AMSET without the carriers' screening of phonons (r²SCAN's bands fitted to HSE06's, with spin-orbit coupling) run on monoclinic Sn3S4 in C2/m finished: μh (AMSET, 300 K) = 76 cm²/(V s), p-type PF_max (AMSET, 300 K) = 4.2 μW/(cm K²), thermoelectric power from AMSET for 10¹⁹ holes/cm³ at room temperature = 201 μV/K, ZT_max (p-type, T = 300 K, κph assumed) = 0.11, hole drift mobility along the second-best axis at room temperature from AMSET = 39 cm²/(V s), polar optical phonon scattering rate of holes in the pure crystal at room temperature = 59.7 per ps